r2SCAN meta-GGA predicts that Ba4Ru2WO12 (space group R3m) has a hole eff. mass (ab plane) of 2.3 mₑ and an effective hole mass along the crystallographic c axis of 25 mₑ. r2SCAN meta-GGA predicts that Gd4Zn3Si5 (space group Pmm2) has a DOS at E_F of 0.27 per eV per atom. r2SCAN meta-GGA predicts that CaAl2Sb (space group P4/mmm) (in the CaIn2Sb lattice) (remark: doubtful: the k-mesh, or the interpolation on it, may be too coarse) has a nearest-neighbor distance averaged over all atoms of 3.209 Å. derived from a search for surface states (r2SCAN) gives Y3AlO6 (space group Cmc2_1) a semilocal E_g(surface)/E_g(bulk) of 78 %. r2SCAN+SOC predicts that Ni6PtSb (space group P-6m2) has a Pt orbital moment for magnetization along the c axis of 0.101 μB and a platinum orbital moment m_orb for S ∥ a of 0.108 μB. r2SCAN meta-GGA predicts that Ti4CoHg3 (space group P4/mmm) has an electronic DOS in a window of about ±0.2 eV centered on the Fermi energy of 0.581 states/eV per atom. r2SCAN shifted to the HSE06 gap gives K2LiIrF6 (space group Fm-3m) an E_onset (direct absorption, α = 10/μm) of 8.74 eV, a direct optical absorption coefficient α at λ = 589 nm of 0.00 per μm and a maximum theoretical PV efficiency for a 0.5-micrometer-thick absorber (direct absorption only) of 0.0 %. r2SCAN meta-GGA gives Mo6RuGa (space group Pm-3) a Re(ε) at 633 nm of 0.46 and an ε_2 at 633 nm of 45. r2SCAN meta-GGA gives Ca2ScHfAs4 (space group P2/m) an interband ε_2 at 0.5 eV of 13, an interband ε_2 at 0.75 eV of 16, an interband ε_2 at 1 eV of 8.9, an interband ε_2 at 1.25 eV of 10, an interband ε_2 at 1.5 eV of 12 and an interband ε_2 at 2 eV of 10. r2SCAN+U shifted to the HSE06 gap predicts that SrMnO2I (space group Cmcm) has a n(0) of 1.96, an electronic dielectric constant of 3.84, a n(589 nm) of 2.01, a birefringence Δn at long wavelengths of 0.147, a Δn(589 nm) of 0.162 and an Abbe number (ν_d) of 25. HSE06 hybrid DFT gives a random solid solution of Ta2V0.75Ni0.25O6 (space group P4_2/mnm) a calculated band gap E_g of 1.57 eV. r2SCAN with HSE06 band edges gives SiGe(001) with a Pt3Si overlayer an n-type Schottky barrier of 0.718 eV and a p-type Schottky barrier of 0.317 eV.